Computed values

* AuRhSe4 [P2/m, no. 10]: r2SCAN Au 5d partial density of states at the Fermi level per eV per Au atom 0.011, Rh 4d partial density of states at the Fermi level per eV per Rh atom 0.016, Se 4p partial density of states at the Fermi level per eV per Se atom 0.017
* Zn2SiO4 [I-42d], Si on Zn's site: r2SCAN with HSE06 band edges (remark: further charges may be stable) transition level ε(1+/2+) measured from the VBM 4.50 eV, transition level ε(1+/2+) measured down from the CBM 0.24 eV, transition level ε(0/1+) measured from the VBM 4.57 eV, transition level ε(0/1+) measured down from the CBM 0.17 eV
* InN6Sc4Y [Pm, no. 6], neutral missing N atom (next to 1 In and 5 Sc), simulation box of 24 atoms: LDA calculated widest DOS gap near the Fermi level EF 0.341 eV, calculated electronic gap between occupied and empty levels 0.000 eV
* BV [I4_1/amd, no. 141]: LDA electronic DOS in a window of about ±0.2 eV centered on the Fermi energy 0.344 states/eV per atom
* BaDyFe2O5 [Pmma, no. 51]: r2SCAN+U elastic stiffness C11 245 GPa, elastic stiffness C12 163 GPa, elastic stiffness C13 70.1 GPa, elastic stiffness C22 266 GPa, elastic stiffness C23 72.6 GPa, elastic stiffness C33 201 GPa
* Cr3MnPt12 [P4/mmm]: r2SCAN Fermi-level density of states 1.06 per eV per atom
* F12K4Mg3Na [Im-3m, no. 229]: r2SCAN first-neighbor distance r(Mg–F) 1.90 Å, first-neighbor distance r(Na–F) 2.16 Å, first-neighbor distance r(K–F) 2.87 Å
* Rb2HAsO4·6H2O [Cc, no. 9]: r2SCAN shifted to the HSE06 gap long-wavelength index of refraction 1.48, clamped-ion dielectric permittivity ε(∞) 2.20, optical constant n at 589 nm 1.49, birefringence Δn at long wavelengths 0.014, birefringence at a wavelength of 589 nm 0.014, constringence 69
* Cl5Cs3Hg [I4/mcm, no. 140]: r2SCAN+rVV10 mean atomic volume 34.5 A^3/atom
* Y3ScIn12 [P4/mmm], (001) surface, ending in 2 In over YIn, 2 In, YIn, 2 In and YIn: r2SCAN work function 4.16 eV
* BaIKO6Sr [R3, no. 146]: MACE-MPA-0 (machine-learned potential) ΔHf -1.83 eV atom⁻¹
* La2NiSn [R3m, no. 160]: OFR2 mean atomic volume 24.4 A^3/atom
* Pb0.5Sr0.5HfO3/PbZrO3 heterojunction, strained to PrScO3 (001): a dielectric-dependent hybrid + spin-orbit coupling (remark: this method failed a lab check: barrier for electrons) band offset CBM(PbZrO3) − CBM(Sr0.5Pb0.5HfO3) -0.791 eV
* AsLa4SeTe2 [P2/m, no. 10]: r2SCAN+rVV10 elastic stiffness C11 110 GPa, elastic stiffness C12 34.1 GPa, elastic stiffness C13 51.7 GPa, elastic stiffness C22 111 GPa, elastic stiffness C23 51.8 GPa, elastic stiffness C33 94.3 GPa
* Cl9Cs3Nb2 [P6_3/mmc, no. 194]: r2SCAN+rVV10 elastic stiffness C11 29.5 GPa, elastic stiffness C12 11.5 GPa, elastic stiffness C13 9.1 GPa, elastic stiffness C33 35.0 GPa, elastic stiffness C44 9.2 GPa
* KMo3O14P2 [P2_1/m, no. 11]: r2SCAN+U shear elastic modulus 24.5 GPa, modulus of elasticity 62.0 GPa, Poisson's ratio ν 0.27, ρ_calc 3.68 g/cc, modulus of hydrostatic compression 31.0 GPa, elastic anisotropy index Aᵁ 5.4